## Au (space group Fm-3m)
EAM (force field) results
conventional cell volume (4 atoms): 67.92 Å³
volume per atom: 16.98 Å³

## zinc-blende BP (space group F-43m)
DFT-PBE results
cell volume (Z = 4): 94.03 Å³
volume per atom: 11.75 Å³

## As1 Ni7 P3 Tm2 (space group Pmn2₁, no. 31)
DFT-PBE results
volume of the conventional unit cell (26 atoms): 350.0 Å³

## 4H-ZnSe (space group P63mc)
DFT-PBE results
conventional cell volume: 188.4 Å³
number of atoms in the cell: 8
volume per atom: 23.55 Å³